DFT results

r²SCAN gives monoclinic Ca2IrGe2 (calcium iridium germanide) [C2/m] an unscreened Drude plasma frequency ħω_p of 2.87 eV, a minimum principal-axis bare plasma energy ħω_p,min of 1.89 eV, a lowest plasmon energy ħω_pl of 15.25 eV, a fraction of incident sunlight absorbed by an opaque specimen of 54 %, a T_vis of a 10 nm film of 30 % and a spectral extent of optical hyperbolicity of 0.00 eV.

r²SCAN gives Pt3Ag2 [I4/mmm] an unscreened Drude plasma frequency ħω_p of 5.97 eV, a minimum principal-axis bare plasma energy ħω_p,min of 3.99 eV, a lowest plasmon energy ħω_pl of 23.40 eV, a −Re(ε)/Im(ε) at a wavelength of 633 nm of 0.75, a fraction of incident sunlight absorbed by an opaque specimen of 28 % and a T_vis of a 10 nm film of 23 %.

r2SCAN+U gives orthorhombic CrIrO4 (chromium iridium oxide) [Cmmm] an unscreened Drude plasma frequency ħω_p of 2.49 eV, a minimum principal-axis bare plasma energy ħω_p,min of 2.07 eV, a lowest plasmon energy ħω_pl of 11.68 eV, a fraction of incident sunlight absorbed by an opaque specimen of 69 %, a T_vis of a 10 nm film of 70 % and a spectral extent of optical hyperbolicity of 0.00 eV.

r²SCAN predicts that tetragonal Sr-Rh-Pd-Sn compound SrRhPdSn2 [I-4m2] has an unscreened Drude plasma frequency ħω_p of 4.73 eV, a minimum principal-axis bare plasma energy ħω_p,min of 4.33 eV, a lowest plasmon energy ħω_pl of 12.08 eV, a −Re(ε)/Im(ε) at a wavelength of 633 nm of 0.29, a fraction of incident sunlight absorbed by an opaque specimen of 42 % and a T_vis of a 10 nm film of 46 %.

r²SCAN gives orthorhombic MgRhSi3 (magnesium rhodium silicide) [Imm2] an unscreened Drude plasma frequency ħω_p of 4.26 eV, a minimum principal-axis bare plasma energy ħω_p,min of 3.90 eV, a lowest plasmon energy ħω_pl of 18.40 eV, a fraction of incident sunlight absorbed by an opaque specimen of 41 %, a T_vis of a 10 nm film of 19 % and a spectral extent of optical hyperbolicity of 0.00 eV.

r²SCAN predicts that tetragonal FeNi2RhN (iron nickel rhodium nitride) [P4/mmm] has an unscreened Drude plasma frequency ħω_p of 4.47 eV, a minimum principal-axis bare plasma energy ħω_p,min of 4.32 eV, a −Re(ε)/Im(ε) at a wavelength of 633 nm of 0.10, a fraction of incident sunlight absorbed by an opaque specimen of 42 %, a T_vis of a 10 nm film of 27 % and a spectral extent of optical hyperbolicity of 0.00 eV.

r²SCAN gives monoclinic Pd8AuTe2 (palladium gold telluride) [C2/m] an unscreened Drude plasma frequency ħω_p of 3.86 eV, a minimum principal-axis bare plasma energy ħω_p,min of 3.36 eV, a −Re(ε)/Im(ε) at a wavelength of 633 nm of 0.36, a fraction of incident sunlight absorbed by an opaque specimen of 36 %, a T_vis of a 10 nm film of 24 % and a spectral extent of optical hyperbolicity of 0.00 eV.

r²SCAN gives RuRh6Pt5 [Immm] an unscreened Drude plasma frequency ħω_p of 6.03 eV, a minimum principal-axis bare plasma energy ħω_p,min of 5.86 eV, a −Re(ε)/Im(ε) at a wavelength of 633 nm of 1.1, a fraction of incident sunlight absorbed by an opaque specimen of 17 %, a T_vis of a 10 nm film of 12 % and a spectral extent of optical hyperbolicity of 0.00 eV.

r²SCAN predicts that tetragonal Ta-V-Mo compound TaVMo2 [P4/mmm] has an unscreened Drude plasma frequency ħω_p of 7.75 eV, a lowest plasmon energy ħω_pl of 11.39 eV, a fraction of incident sunlight absorbed by an opaque specimen of 33 %, a T_vis of a 10 nm film of 17 %, a spectral extent of optical hyperbolicity of 0.00 eV and an average imaginary part of the interband relative permittivity (800–2500 nm) of 32.

r2SCAN+rVV10 gives monoclinic CsNiS (cesium nickel sulfide) [C2/m] an unscreened Drude plasma frequency ħω_p of 2.43 eV, a minimum principal-axis bare plasma energy ħω_p,min of 0.16 eV, a lowest plasmon energy ħω_pl of 1.88 eV, an interband transition threshold of 0.41 eV, a photon-energy span of the clear window above the plasmon of 0.15 eV and a fraction of incident sunlight absorbed by an opaque specimen of 71 %.

r²SCAN predicts that monoclinic V2H (vanadium hydride) [C2/m] has an unscreened Drude plasma frequency ħω_p of 5.66 eV, a minimum principal-axis bare plasma energy ħω_p,min of 4.91 eV, a lowest plasmon energy ħω_pl of 21.50 eV, a fraction of incident sunlight absorbed by an opaque specimen of 40 %, a T_vis of a 10 nm film of 17 % and a spectral extent of optical hyperbolicity of 0.00 eV.

r²SCAN gives SrY3 [P-6m2] an unscreened Drude plasma frequency ħω_p of 1.75 eV, a minimum principal-axis bare plasma energy ħω_p,min of 1.25 eV, a lowest plasmon energy ħω_pl of 10.66 eV, a −Re(ε)/Im(ε) at a wavelength of 633 nm of 0.08, a fraction of incident sunlight absorbed by an opaque specimen of 45 % and a T_vis of a 10 nm film of 26 %.

r²SCAN predicts that orthorhombic La-Pt-Ga compound La2Pt5Ga4 [Fmmm] has an unscreened Drude plasma frequency ħω_p of 3.59 eV, a minimum principal-axis bare plasma energy ħω_p,min of 2.51 eV, a lowest plasmon energy ħω_pl of 13.20 eV, a −Re(ε)/Im(ε) at a wavelength of 633 nm of 0.09, a fraction of incident sunlight absorbed by an opaque specimen of 43 % and a T_vis of a 10 nm film of 34 %.

r2SCAN+rVV10 gives tetragonal La-Ni-Bi compound La2NiBi4 [P-4m2] an unscreened Drude plasma frequency ħω_p of 3.79 eV, a minimum principal-axis bare plasma energy ħω_p,min of 1.33 eV, a lowest plasmon energy ħω_pl of 13.36 eV, a fraction of incident sunlight absorbed by an opaque specimen of 43 %, a T_vis of a 10 nm film of 43 % and a spectral extent of optical hyperbolicity of 0.18 eV.

r²SCAN predicts that FeAu4 [I4/mmm] has an unscreened Drude plasma frequency ħω_p of 7.19 eV, a minimum principal-axis bare plasma energy ħω_p,min of 6.47 eV, a −Re(ε)/Im(ε) at a wavelength of 633 nm of 0.95, a fraction of incident sunlight absorbed by an opaque specimen of 29 %, a T_vis of a 10 nm film of 36 % and a spectral extent of optical hyperbolicity of 0.00 eV.

r²SCAN predicts that tetragonal LaPd4As2 (lanthanum palladium arsenide) [P4_2/mnm] has an unscreened Drude plasma frequency ħω_p of 3.61 eV, a minimum principal-axis bare plasma energy ħω_p,min of 2.94 eV, a lowest plasmon energy ħω_pl of 13.43 eV, a −Re(ε)/Im(ε) at a wavelength of 633 nm of 0.16, a fraction of incident sunlight absorbed by an opaque specimen of 44 % and a T_vis of a 10 nm film of 30 %.

r²SCAN gives Mg4RhZn [I4/mcm] an unscreened Drude plasma frequency ħω_p of 6.16 eV, a minimum principal-axis bare plasma energy ħω_p,min of 5.47 eV, a lowest plasmon energy ħω_pl of 11.12 eV, a −Re(ε)/Im(ε) at a wavelength of 633 nm of 0.74, a fraction of incident sunlight absorbed by an opaque specimen of 29 % and a T_vis of a 10 nm film of 30 %.

r²SCAN gives orthorhombic Y3Ni4Ge2Si2 [Immm] an unscreened Drude plasma frequency ħω_p of 2.84 eV, a minimum principal-axis bare plasma energy ħω_p,min of 2.22 eV, a lowest plasmon energy ħω_pl of 16.47 eV, a fraction of incident sunlight absorbed by an opaque specimen of 52 %, a T_vis of a 10 nm film of 27 % and a spectral extent of optical hyperbolicity of 0.00 eV.

r²SCAN gives tetragonal W-Rh-Pt compound WRhPt6 [I4/mmm] an unscreened Drude plasma frequency ħω_p of 4.27 eV, a minimum principal-axis bare plasma energy ħω_p,min of 3.62 eV, a −Re(ε)/Im(ε) at a wavelength of 633 nm of 0.46, a fraction of incident sunlight absorbed by an opaque specimen of 28 %, a T_vis of a 10 nm film of 12 % and a spectral extent of optical hyperbolicity of 0.00 eV.

r²SCAN gives hexagonal ordered Hf0.5Zr0.5Pd3 [P6_3/mmc] an unscreened Drude plasma frequency ħω_p of 2.87 eV, a minimum principal-axis bare plasma energy ħω_p,min of 2.70 eV, a lowest plasmon energy ħω_pl of 9.65 eV, a fraction of incident sunlight absorbed by an opaque specimen of 46 %, a T_vis of a 10 nm film of 10 % and a spectral extent of optical hyperbolicity of 0.00 eV.

r2SCAN+rVV10 gives monoclinic Sr-Ga-Bi compound SrGa2Bi [P2_1/m] an unscreened Drude plasma frequency ħω_p of 4.01 eV, a minimum principal-axis bare plasma energy ħω_p,min of 3.19 eV, a lowest plasmon energy ħω_pl of 12.53 eV, a fraction of incident sunlight absorbed by an opaque specimen of 41 %, a T_vis of a 10 nm film of 22 % and a spectral extent of optical hyperbolicity of 0.00 eV.

r²SCAN predicts that monoclinic ordered Hf0.5Zr0.25Ti0.25N [P2/m] has an unscreened Drude plasma frequency ħω_p of 7.33 eV, a minimum principal-axis bare plasma energy ħω_p,min of 6.52 eV, a lowest plasmon energy ħω_pl of 3.26 eV, a photon-energy span of the clear window above the plasmon of 0.00 eV, a −Re(ε)/Im(ε) at a wavelength of 633 nm of 3.4 and a fraction of incident sunlight absorbed by an opaque specimen of 17 %.

r²SCAN gives tetragonal Pd-Pt-Bi compound Pd15PtBi4 [P4/mmm] an unscreened Drude plasma frequency ħω_p of 2.33 eV, a minimum principal-axis bare plasma energy ħω_p,min of 1.85 eV, a −Re(ε)/Im(ε) at a wavelength of 633 nm of 0.22, a fraction of incident sunlight absorbed by an opaque specimen of 35 %, a T_vis of a 10 nm film of 15 % and a spectral extent of optical hyperbolicity of 0.00 eV.

r²SCAN gives monoclinic Ag-Au-Ga compound AgAu3Ga [P2_1/m] an unscreened Drude plasma frequency ħω_p of 7.03 eV, a minimum principal-axis bare plasma energy ħω_p,min of 6.55 eV, a −Re(ε)/Im(ε) at a wavelength of 633 nm of 1.3, a fraction of incident sunlight absorbed by an opaque specimen of 22 %, a T_vis of a 10 nm film of 30 % and a spectral extent of optical hyperbolicity of 0.00 eV.